At the r²SCAN+rVV10 level, CsCaTaS4 [P21/m] shows a mean net atomic charge of Cs from Bader analysis of 0.84 e, a mean net atomic charge of Ca from Bader analysis of 1.55 e, a mean net atomic charge of Ta from Bader analysis of 2.04 e and a mean net atomic charge of S from Bader analysis of -1.11 e.